DFT results

C26H24Cl2N8NiO10S2 [P-1] by r2SCAN+rVV10 → volume of the unit cell (Z = 1) 744.6 Å³, volume per atom 10.20 Å³
Rb2SrPuO6 [Fm-3m] by DFT (r2SCAN) → volume of the conventional unit cell 696.0 Å³, number of formula units Z 4
MnCoB4 [Pbam] by DFT (r2SCAN) → cell volume 196.8 Å³, number of atoms in the cell 24, volume per atom 8.200 Å³
V3Mo [C2/m] by DFT-PBEsol → unit cell volume (Z = 2) 108.1 Å³, volume per atom 13.51 Å³
RuSn2 [I4/mcm] by r2SCAN+rVV10 → unit cell volume 232.1 Å³, number of atoms in the cell 12
HfTiN2 [P-6m2] by DFT-PBEsol → volume of the unit cell 41.57 Å³, number of formula units Z 1
LuBiTi2O6 [P4/mmm] by DFT (LDA) → cell volume (10 atoms) 114.0 Å³
RbCoZnP2 [I-4m2] by DFT (r2SCAN) → unit cell volume 212.2 Å³, number of formula units Z 2
AgAuCuSn [P3m1] by PET-OMAD-S (machine-learned potential) → unit cell volume 76.25 Å³, number of formula units Z 1
Hg3STe2 [Imm2] by DFT-PBEsol → volume of the conventional unit cell (12 atoms) 375.9 Å³, volume per atom 31.32 Å³
Li2AgPb [F-43m] by DFT-PBEsol → unit cell volume (16 atoms) 291.2 Å³
Sr2Pd3In [R-3m] by DFT (r2SCAN) → unit cell volume (hexagonal axes, 18 atoms) 394.8 Å³, volume per atom 21.94 Å³
AgBC4P2N2 [Cmm2] by DFT (r2SCAN) → unit cell volume (20 atoms) 447.5 Å³, volume per atom 22.38 Å³
Ni2CuIn [P4/mmm] by r2SCAN+rVV10 → volume of the unit cell 51.00 Å³, number of atoms in the cell 4
Li3PtO4 [P2/c] by DFT (r2SCAN) → cell volume (Z = 2) 143.7 Å³
B4AsPN2 [P-42m] by vdW-DF-cx → unit cell volume (8 atoms) 73.66 Å³, volume per atom 9.208 Å³
Ca4In3 [R-3] by DFT (r2SCAN) → cell volume (hexagonal axes) 1241 Å³, number of formula units Z 6
NbPd3Ge2 [P6_3/mmc] by AM05 → unit-cell volume (Z = 2) 181.7 Å³
Y2TaNbO8 [P-4m2] by PET-MAD-S 1.6 (machine-learned potential) → unit cell volume 176.3 Å³, number of formula units Z 1
Cu2CoRhAl7 [C2] by DFT (r2SCAN) → unit cell volume 300.9 Å³, number of formula units Z 2, volume per atom 13.68 Å³
GaAl2As3 [Imm2] by DFT (r2SCAN) → unit-cell volume (12 atoms) 274.2 Å³, volume per atom 22.85 Å³
V2O3(OH) [P2_1] by r2SCAN+U+rVV10 → unit cell volume 123.1 Å³, number of atoms in the cell 14
FePdSbO5 [Imma] by r2SCAN+U+rVV10 → volume of the unit cell 430.7 Å³, number of formula units Z 4
tetrapalladium sulfide [I4/mmm] by DFT (r2SCAN) → volume of the unit cell (10 atoms) 159.2 Å³, volume per atom 15.92 Å³